Simulation summary

| Compound | Symmetry | Case | Method | Remark | Result |
|---|---|---|---|---|---|
| Mg-Zr compound MgZr5 | Cm | - | r2SCAN meta-GGA | - | E_f 0.04 eV/atom |
| Lu(CO3)(OH) | P2_12_12_1 | - | r2SCAN + spin-orbit coupling | - | valence-band spin splitting 10 meV; valence-band spin-splitting strength αv 0.06 eV Å; energy separation of the spin-split conduction bands 7 meV |
| Sc-Pd-Al compound Sc3PdAl2 | P4/mmm | - | r2SCAN meta-GGA | - | electron occupation of the 3d subshell per scandium atom 1.9; barycentre of the filled part of the Sc 3d band referenced to the Fermi energy -2.06 eV; electron occupation of the 4d subshell per palladium atom 9.3; barycentre of the filled part of the Pd 4d band referenced to the Fermi energy -3.74 eV; electron occupation of the 3p subshell per aluminum atom 2.4; barycentre of the filled part of the Al 3p band referenced to the Fermi energy -2.66 eV |
| Na4MgTeO6 | C2 | O self-interstitial (O_i), defect formation energy minimized over growth conditions | r2SCAN with HSE06 band edges | - | defect formation energy at the valence band maximum (q = +2) 1.65 eV; defect formation energy at the valence band maximum (q = +1) 1.23 eV; defect formation energy at the valence band maximum (q = 0) 2.71 eV; defect formation energy at the valence band maximum (q = -1) 7.56 eV; defect formation energy at the valence band maximum (q = -2) 12.31 eV |
| Ti3Si2 | P4/mbm | - | r2SCAN meta-GGA | - | B0 153 GPa |
| AcReH9 (actinium rhenium hydride) | P6_3/mmc | - | r2SCAN meta-GGA | - | density of states at the Fermi energy 0.13 per eV per atom |
| Ta-Nb-Au compound Ta3Nb5Au2 | Amm2 | - | HSE06 hybrid DFT | - | density of states N(E) averaged over approximately EF ± 0.2 eV 0.711 states/eV per atom |
| Ba2Sr2HgMn2O9 | P321 | - | r2SCAN+U | the magnetic order is undecided | largest site-resolved magnetic moment 2.61 μ_B; magnetization 0.00 T; magnetic energy difference ΔE = E_other − EFM (lowest-energy other order) -12 meV per magnetic atom |
| Cs3La2AcSe6 (cesium lanthanum actinium selenide) | C2/m | - | r2SCAN+rVV10 | - | principal component of the electric field gradient at the lanthanum site 4.23 ×10²¹ V/m²; (Vxx − Vyy)/Vzz at the La site 0.02; unsigned quadrupole coupling constant (QCC) of La 21.1 MHz; highest zero-field quadrupole resonance frequency of the La nuclei 4.52 MHz; principal component of the electric field gradient at the actinium site 13.1 ×10²¹ V/m²; (Vxx − Vyy)/Vzz at the Ac site 0.02 |
| Hf2N2S | P-3m1 | Hf-site Nb (NbHf) | r2SCAN with HSE06 band edges | - | (0/+) thermodynamic transition level above the valence band edge 1.68 eV |
| TiMoGe4 | C2/m | - | r2SCAN meta-GGA | - | ωp 4.65 eV; root-mean-square Fermi velocity 6.30 ×10⁵ m/s; ρ·λ 15.4 ×10⁻¹⁶ Ω m²; lowest Drude plasma frequency 3.51 eV; ωp,max 5.32 eV; ρλ product along the best axis 12.3 ×10⁻¹⁶ Ω m² |
| forsterite (magnesium orthosilicate) | - | - | r2SCAN meta-GGA | - | root-mean-square displacement of Mg along one axis at 0 K 0.050 angstrom; root-mean-square displacement of Si along one axis at 0 K 0.040 angstrom; root-mean-square displacement of O along one axis at 0 K 0.052 angstrom |